| compound | space group | method | total magnetic moment [μB per formula unit] |
|---|---|---|---|
| trigonal Co3 Ge2 Mn1 | P-3m1 | r²SCAN | 6.19 |